When ZrWTi2Si4 [Pmmm] is calculated with DFT (PBEsol), the unit cell volume is 119.9 Å³ and the number of formula units Z is 1.